Computed values

V3Co3Ga2 (Pn-3m) was studied in r²SCAN, where its density of states at the Fermi level equals 0.52 per eV per atom.
Within r2SCAN-L, Ga₂In₄PtLa (P4/mmm, no. 123) (+3% (001) biaxial strain) is found to have a DOS near E_F (about ±0.2 eV) of 0.363 states/eV per atom.